chalcopyrite As2MgSn, bands: hse06, direction: fastest, kelvin: 600, field: 100, length: 50, alpha: 0.68 | ensemble Monte Carlo (on r2SCAN's valleys corrected by HSE06, with an input set by hand) (remark: with an input chosen by hand) | electron ⟨v⟩ over the first 50 nm travelled at F = 100 kV/cm and T = 600 K 3.90 10⁷ cm/s | electron mobility parallel to the electric field at 600 K (Monte Carlo) 1800 cm²/(V s)